DFT results

| Formula | Space group | Theory | Permittivity at 633 nm (ε1) | Permittivity at 633 nm (ε2) |
|---|---|---|---|---|
| intermetallic Mg4AuSn2 | Cmmm | r2SCAN meta-GGA | -4.1 | 19 |
| MoNiIr2 | I4/mmm | r2SCAN meta-GGA | 7.9 | 37 |
| TaNi2B2 | I4/mmm | r2SCAN meta-GGA | -1.1 | 19 |
| intermetallic Y6Pd2Al | Immm | r2SCAN meta-GGA | -3.3 | 16 |
| CaPd6Sn4 | P-6m2 | r2SCAN meta-GGA | -0.92 | 17 |
| yttrium gold carbide Y2AuC | P63/mmc | r2SCAN meta-GGA | 12 | 15 |
| Hf4In2BN | P-3m1 | r2SCAN meta-GGA | 1.9 | 20 |
| Ag6GeO4(SeO4) | I41/amd | r2SCAN meta-GGA | 6.5 | 1.1 |
| rhodium zinc boride Rh6Zn2B | Fm-3m | r2SCAN meta-GGA | -16 | 16 |
| intermetallic Mg8Pd2Zn | C2/m | r2SCAN meta-GGA | -23 | 16 |
| intermetallic Ag4Zn | C2/m | r2SCAN meta-GGA | -19 | 3.3 |
| scandium monogermanide | Pnma | r2SCAN meta-GGA | 7.8 | 15 |
| intermetallic CaMgAu | P4/nmm | r2SCAN meta-GGA | -12 | 14 |
| intermetallic V2Rh9Cu | P4/mmm | r2SCAN meta-GGA | -30 | 51 |
| intermetallic Sc6Pt2In | Immm | r2SCAN meta-GGA | -3.5 | 17 |
| intermetallic Ir2PdAl3 | P4/mmm | r2SCAN meta-GGA | -4.2 | 11 |
| intermetallic Y2IrZn | P21/m | r2SCAN meta-GGA | -3.1 | 14 |
| LaAuAl5 | P4/mmm | r2SCAN meta-GGA | 0.56 | 21 |
| GdOs2Si2 | I4/mmm | r2SCAN meta-GGA | 3.1 | 9.5 |
| ordered Hf0.25Zr0.75Zn | P4/mmm | r2SCAN meta-GGA | 8.0 | 28 |
| intermetallic Ag4ZnGa7 | P-3m1 | r2SCAN meta-GGA | -28 | 23 |
| La6Sb3AsP2 | C2/m | r2SCAN+rVV10 | 7.3 | 8.1 |
| intermetallic Sr5Al5Sn | P-6m2 | r2SCAN meta-GGA | 2.0 | 22 |
| intermetallic MgIn2Ga3 | C2/c | r2SCAN meta-GGA | -40 | 23 |